Computed values

Calculations on Li2BaGeS4 in #113 with r²SCAN yield a volume of the unit cell of 386.7 Å³ and a number of atoms in the cell of 16.
Calculations on YNiSb in F-43m with GGA-PBEsol yield a volume of the unit cell of 246.7 Å³, a number of formula units Z of 4 and a volume per atom of 20.56 Å³.
With r²SCAN+rVV10, we obtain for AgYS2 in #166 a volume of the unit cell (hexagonal axes) of 253.2 Å³ and a number of formula units Z of 3.
With revPBE, we obtain for In3Al in #221 a volume of the unit cell of 103.7 Å³ and a number of atoms in the cell of 4.
Calculations on SrIn2(P2O7)2 in C2/c with r²SCAN yield a volume of the unit cell of 1100 Å³ and a number of formula units Z of 4.
Calculations on Au8Sb in #139 with r²SCAN yield a volume of the unit cell of 330.4 Å³ and a number of formula units Z of 2.
Calculations on Sc3SbGa4O12 in P2 with HSE yield a volume of the unit cell of 241.7 Å³ and a number of formula units Z of 1.
With MEAM (force field), we obtain for Co2Cu in P-3m1 a volume of the unit cell (Z = 1) of 34.17 Å³.
With WC, we obtain for K2SBrCl5 in #107 a volume of the unit cell of 462.9 Å³ and a number of formula units Z of 2.
With r²SCAN, we obtain for Li3B2Cl9 in #4 a volume of the unit cell of 642.0 Å³, a number of atoms in the cell of 28 and a volume per atom of 22.93 Å³.
With MACE-MPA-0 (machine-learned potential), we obtain for Ti3CaBa2O9 in #35 a volume of the unit cell (30 atoms) of 393.6 Å³.
With r²SCAN, we obtain for BiSr2SbO6 in #148 a volume of the unit cell (hexagonal axes, 30 atoms) of 445.1 Å³.
With GGA-PBEsol, we obtain for In2NP in #156 a volume of the unit cell of 80.52 Å³ and a number of atoms in the cell of 4.
Calculations on AmAuCsSe3 in #63 with r²SCAN+rVV10 yield a volume of the unit cell (Z = 4) of 713.0 Å³.
With GGA-PBEsol, we obtain for Zn3MgSe4 in #215 a volume of the unit cell of 186.5 Å³ and a number of atoms in the cell of 8.
Calculations on 1T-NbTe2 in #164 with r²SCAN+D3(BJ) yield a volume of the unit cell (Z = 1) of 80.72 Å³.
Calculations on Cr4Mn3Ru in Pmmm with MS-PBEl yield a volume of the unit cell of 90.66 Å³, a number of atoms in the cell of 8 and a volume per atom of 11.33 Å³.
With MS2, we obtain for InZnMg in #216 a volume of the unit cell (Z = 4) of 253.8 Å³.
Calculations on VPtAl in F-43m with PET-MAD-S 1.6 (machine-learned potential) yield a volume of the unit cell of 202.5 Å³ and a number of atoms in the cell of 12.
Calculations on A15 SnV3 in #223 with GGA-PBEsol yield a volume of the unit cell (8 atoms) of 117.7 Å³.
With PET-OMAD-S (machine-learned potential), we obtain for SnHfPb2O6 in #25 a volume of the unit cell of 138.8 Å³ and a number of atoms in the cell of 10.
With HSE, we obtain for TcMo5SrK9O24 in #1 a volume of the unit cell of 816.4 Å³ and a number of formula units Z of 1.
Calculations on Al2CS in I-42d with r²SCAN yield a volume of the unit cell (Z = 4) of 242.8 Å³.
With MACE-MPA-0+D3(BJ) (machine-learned potential), we obtain for Mg2BrI3 in Pm a volume of the unit cell of 195.7 Å³ and a number of atoms in the cell of 6.
With r²SCAN+rVV10, we obtain for Sr2K3Cl7 in #139 a volume of the unit cell of 833.3 Å³, a number of atoms in the cell of 24 and a volume per atom of 34.72 Å³.
With GGA-PBEsol, we obtain for TiHf2Mg2 in #139 a volume of the unit cell of 206.5 Å³, a number of formula units Z of 2 and a volume per atom of 20.65 Å³.
With HSE, we obtain for MoK2Cl4Br2 in #139 a volume of the unit cell of 540.0 Å³, a number of atoms in the cell of 18 and a volume per atom of 30.00 Å³.
Calculations on La2O3 in #186 with r²SCAN yield a volume of the unit cell of 657.2 Å³ and a number of atoms in the cell of 40.
With BLYP, we obtain for TlGaTe2 in I4/mcm a volume of the unit cell (Z = 4) of 576.3 Å³.
With MACE-MPA-0 (machine-learned potential), we obtain for ZrSiO4 in F-43m a volume of the unit cell (Z = 4) of 579.2 Å³ and a volume per atom of 24.13 Å³.
With GGA-PBEsol, we obtain for ZnCdTe2 in P-4m2 a volume of the unit cell of 127.0 Å³, a number of atoms in the cell of 4 and a volume per atom of 31.76 Å³.
Calculations on BiCd2LiKSb in #38 with r²SCAN yield a volume of the unit cell of 360.4 Å³ and a number of formula units Z of 2.